TiCu2Al in P63/mmc / PET-OMat-S (machine-learned potential) / unit-cell volume 113.0 Å³ / number of atoms in the cell 8
Mn6O6TeF6 in No. 148 / DFT (r2SCAN) / volume of the unit cell (hexagonal axes, Z = 3) 670.9 Å³
Ti4SnTe8 in No. 216 / DFT (r2SCAN) (remark: doubtful) / cell volume V 1524 Å³ / number of atoms in the cell 52 / volume per atom 29.30 Å³
InGa4P5 in No. 119 / revPBE / unit-cell volume 446.7 Å³ / number of formula units Z 2
Ti2V2O9 in No. 166 / DFT (r2SCAN) / volume of the unit cell (hexagonal axes) 762.1 Å³ / number of formula units Z 3
Ta5VN6 in No. 174 / PET-OMAD-S (machine-learned potential) / unit cell volume (Z = 1) 130.8 Å³ / volume per atom 10.90 Å³
Cs2Bi2ZrO6 in No. 166 / DFT (r2SCAN) / unit cell volume (hexagonal axes) 693.0 Å³ / number of atoms in the cell 33 / volume per atom 21.00 Å³
Ni3Cu4 in No. 12 / PET-OMat-S (machine-learned potential) / unit cell volume (Z = 2) 157.6 Å³